First-principles data

## CrF8Sn2Sr (Pmmm, no. 47)
r²SCAN+U results
CBM effective mass: 3.40 m_e